At the r2SCAN+U level, KNiCrF6 (F-43m) shows a formation energy per atom of -2.83 eV/atom. According to r²SCAN, IrBi2 (Pbcn) has a ρ of 13.07 g cm⁻³, an energy above the convex hull of competing phases of 68 meV/atom, a cohesive energy of the solid of 3.89 eV/atom and a Fermi-level density of states of 0.49 per eV per atom. According to PBEsol with the coupling to phonons, Sc3Mg5 (Im-3m, cubic) has an electronic specific heat coefficient γ of 22.05 mJ/(mol K²). At the HSE06 level, NaCoC4O4 (P-43m, cubic) shows a computed minimum direct energy gap of 5.49 eV. At the r2SCAN, for the best-conducting or the mean polarisation level, RhIrP (F-43m, cubic) shows a lowest plasmon energy for the most conductive or the average polarisation of 22.04 eV. At the PET-OMat-S (machine-learned potential) level, TiVO4 (Cmmm, orthorhombic) (+2.4% biaxial strain in the (100) plane, other dimensions held) shows an energy relative to the unstrained structure of 20.79 meV/atom and a mean biaxial stress (tension positive) of 12.37 GPa. According to r2SCAN+rVV10, Pb(PF6)2 (P-4m2, tetragonal) has a V/N of 14.0 Å³/atom. According to PBEsol, magnesite (MgCO3) (R-3c) (at 9 GPa) has a lattice constant a of 4.576 angstrom, a c-axis length of 14.32 angstrom, a ρ of 3.234 g cm⁻³, an average nearest-neighbor distance of 1.438 angstrom, a shortest bond length from C to its first coordination sphere of 1.286 angstrom and a longest center-to-vertex distance in the C coordination polyhedron of 1.286 angstrom. Experimentally, MgCO3 (R-3c) at ambient pressure has a density of 3.05 g/cm³. Experimentally, MgCO3 (magnesite, R-3c) at ambient pressure has a = 4.633, c = 15.013 Å (single crystal, X-ray diffraction). At the r2SCAN+rVV10 level, Sr3PbSe (Pm-3m, cubic) shows a V/N of 38.9 Å³/atom. According to r²SCAN, Ti2Ag2O (P-3m1, trigonal) has a ρ of 7.60 g cm⁻³, a cohesive energy of the solid of 4.60 eV/atom and a Fermi-level density of states of 0.586 per eV per atom. According to rev-vdW-DF2, WReS2Te2 (P-6m2, hexagonal) has a near-Fermi-level density of states (DOS, window half-width ≈ 0.2 eV) of 0.386 states/eV per atom. At the Boltzmann equation in PET-MAD, on a structure that the potential relaxed and DFT didn't level, K2Pt (Fm-3m) (temperature: 300) shows an orientationally averaged κ_ph at T = 300 K from the BTE with MLIP force constants of 2.47 W/m-K, a κ_L along the highest-κ_L direction (BTE, MLIP, 300 K) of 2.47 W/m-K, a phonon thermal conductivity κ_ph in the direction where it is lowest, from the Boltzmann equation with an ML potential at 300 K of 2.47 W/m-K, a highest-to-lowest directional ratio of lattice thermal conductivity κ_l at 300 K obtained by solving the BTE with a machine learning potential (MLP) of 1.00, an orientation-averaged phonon thermal conductivity at 300 K excluding phonon-isotope scattering (BTE with MLIP force constants) of 2.48 W/m-K and a mean relative phonon linewidth at 300 K (BTE, machine-learning potential) of 2.9 %. According to PBEsol, L12 Ni3Ge (Pm-3m, cubic) (at 4 GPa) has a lowest zone-centre optic mode frequency (negative when imaginary) of 178.8 cm^-1. At the r2SCAN, of the electrons alone, at long wavelengths level, HgGaAlSe4 (I-4, tetragonal) shows a linear birefringence of 0.048 and a n of 2.675. According to r²SCAN, LaCuO3 (Pm-3m) has a maximum local magnetic moment of 0.67 μ_B, a μ_0M_s of 0.00 T and an energy gain of the FM state over the most stable alternative spin configuration of -52 meV per magnetic atom. At the r²SCAN level, fluorite-type PtAl2 (at 3 GPa) shows a lowest zone-centre optic mode frequency (negative when imaginary) of 248.6 cm^-1, an electron-phonon coupling parameter of 0.426 and an electronic MFP λ_e (T = 300 K) of 13.51 nm.